With SevenNet-0 (machine-learned potential), we obtain for hexagonal N3NbV2 [P-6] a unit cell volume (Z = 1) of 62.53 Å³ and a volume per atom of 10.42 Å³. Calculations on monoclinic BiSSb [C2/m] with r²SCAN+rVV10 yield a cell volume of 3048 Å³, a number of formula units Z of 36 and a volume per atom of 28.22 Å³. Calculations on rhombohedral Ge3Mg4Se5Te2 [R3m] with PBEsol yield a volume of the unit cell (hexagonal axes, Z = 3) of 939.4 Å³. With r²SCAN, we obtain for trigonal Ba3K2O15Ta2W2 [P-3m1] a cell volume (24 atoms) of 327.4 Å³. With PBEsol, we obtain for rhombohedral KRhTe2 [R-3m] a conventional cell volume (hexagonal axes) of 328.7 Å³, a number of atoms in the cell of 12 and a volume per atom of 27.39 Å³. With r²SCAN+U, we obtain for monoclinic F4LiNi [C2/m] a unit cell volume of 121.0 Å³, a number of formula units Z of 2 and a volume per atom of 10.08 Å³. Calculations on rhombohedral Cl6IrTl [R-3m] with rev-vdW-DF2 yield a unit cell volume (hexagonal axes, Z = 3) of 714.2 Å³. With PET-OMAD-S+D3(BJ) (machine-learned potential), we obtain for orthorhombic AgSe [Pnma] (remark: doubtful: it relaxed to a cell whose proportions differ from the given one's by over 8%) a unit cell volume (Z = 16) of 617.5 Å³ and a volume per atom of 19.30 Å³. With HSE12, we obtain for orthorhombic Al2As2In2PSb [Cmm2] a unit cell volume of 417.6 Å³ and a number of atoms in the cell of 16. Calculations on Si3C2Ge [P3m1] with LDA yield a volume of the unit cell of 76.45 Å³ and a number of formula units Z of 1. Calculations on rock-salt hafnium nitride with LDA yield a unit cell volume (Z = 4) of 88.92 Å³. With PET-OMat-S (machine-learned potential), we obtain for orthorhombic Cr6Ga6Mn [Immm] a unit cell volume (Z = 2) of 369.5 Å³. Calculations on cubic ClPSr2 [Fd-3m] with r²SCAN+rVV10 yield a unit cell volume of 1896 Å³, a number of atoms in the cell of 64 and a volume per atom of 29.62 Å³. Calculations on rhombohedral Al2Co4FeMo [R-3m] with PBEsol yield a cell volume V (hexagonal axes, Z = 3) of 282.6 Å³. Calculations on rhombohedral C2Ge2Si5Sn [R3m] with r²SCAN yield a volume of the conventional unit cell (hexagonal axes) of 526.3 Å³ and a number of formula units Z of 3. With r²SCAN, we obtain for tetragonal Pd3Sb4Sr2Zr [P-4m2] a volume of the unit cell (10 atoms) of 246.1 Å³. Calculations on tetragonal SiTaTi [I4/mmm] with PBEsol yield a conventional cell volume (12 atoms) of 194.2 Å³. Calculations on monoclinic P2Se6TbTl [P2_1] with HSE06+D3 yield a conventional cell volume (20 atoms) of 493.6 Å³. Calculations on ScMg2Co9 [R-3m] with r²SCAN yield a volume of the unit cell (hexagonal axes) of 470.2 Å³, a number of formula units Z of 3 and a volume per atom of 13.06 Å³. With MACE-MPA-0 (machine-learned potential), we obtain for rhombohedral CNa4SeTl2 [R-3m] a volume of the conventional unit cell (hexagonal axes) of 591.6 Å³ and a number of formula units Z of 3. With B3PW91, we obtain for tetragonal BaBiCdH [P4/nmm] a conventional cell volume of 214.1 Å³ and a number of atoms in the cell of 8. Calculations on alpha-tin [Fd-3m] with GFN1-xTB (tight binding) yield a volume of the unit cell of 275.5 Å³ and a number of atoms in the cell of 8. Calculations on monoclinic Cu2MgSr8 [C2/m] with r²SCAN yield a unit cell volume of 909.3 Å³ and a number of atoms in the cell of 22. Calculations on HgCdSe2 [I-42d] with r²SCAN yield a cell volume V of 468.7 Å³ and a number of atoms in the cell of 16. Calculations on AgNiCu2 [R-3m] with EAM (force field) yield a unit cell volume (hexagonal axes) of 160.3 Å³, a number of formula units Z of 3 and a volume per atom of 13.36 Å³. With PBE, we obtain for tetragonal BaO9Pb2Sn3 [P4/mmm] a volume of the unit cell of 214.0 Å³ and a number of atoms in the cell of 15. Calculations on NbVW [Imma] with vdW-DF2 yield a unit cell volume (Z = 4) of 207.4 Å³. With rev-vdW-DF2, we obtain for tetragonal Ge2OS [P-4m2] a cell volume (Z = 1) of 72.42 Å³. Calculations on orthorhombic Ca4NPTe [Cmcm] with r²SCAN yield a unit-cell volume of 676.1 Å³, a number of atoms in the cell of 28 and a volume per atom of 24.15 Å³. With BEEF-vdW, we obtain for rhombohedral CsRhS2 [R3m] a unit cell volume (hexagonal axes) of 279.6 Å³ and a number of atoms in the cell of 12. Calculations on monoclinic Ag2MgSe3SnTe [Cm] with r²SCAN yield a unit cell volume of 461.8 Å³ and a number of atoms in the cell of 16. With vdW-DF3-opt2, we obtain for α-molybdenum trioxide [Pnma] a unit-cell volume (16 atoms) of 203.4 Å³.